According to G0W0 from r²SCAN, ZnSiAs2 (space group Pna21) (start: r²SCAN, carriers: holes) has a minimum directional hole effective mass (G₀W₀) of 0.21 m_e, a one-shot GW effective mass of holes in the heaviest direction of 0.95 m_e, an assured G0W0 hole DOS effective mass of 0.42 m_e, a N$_v$*K* (holes, G_0W_0) of 1.1 and an assured Fermi surface complexity factor for holes from G0W0 of 1.1.